When KSbB2O6 (space group Cc) (at a temperature of 300 K) is calculated with r2SCAN meta-GGA, the isochoric heat capacity is 2.14 MJ/(m³ K).
When Y2Mo4O15 (space group P21/c) (at 300 K) is calculated with r2SCAN meta-GGA, the isochoric heat capacity is 1.94 MJ/(m³ K).
When La3AsS6 (space group Cmc21) (at a temperature of 600 K) is calculated with r2SCAN+rVV10, the isochoric heat capacity is 1.50 MJ/(m³ K) and the cubic forces at classical thermal displacements percent of harmonic is 27.
We ran r2SCAN meta-GGA on YAlO3 (space group Cmcm) (at a temperature of 300 K) and found that its isochoric heat capacity is 2.34 MJ/(m³ K) and its cubic forces at classical thermal displacements percent of harmonic is 14.